First-principles data

PET-OMat-S (machine-learned potential) predicts that rhombohedral CIrV2 (No. 160) has a cell volume (hexagonal axes, 12 atoms) of 139.0 Å³.
DFT (PBEsol) predicts that rhombohedral GaLa4Zn3 (No. 166) has a cell volume (hexagonal axes) of 604.5 Å³, a number of formula units Z of 3 and a volume per atom of 25.19 Å³.
r2SCAN meta-GGA gives orthorhombic La3SbSe4Sr (No. 62) a cell volume of 1125 Å³ and a number of formula units Z of 4.
r2SCAN+D3(BJ) predicts that monoclinic FO3TeTl (No. 11) has a cell volume (12 atoms) of 202.4 Å³.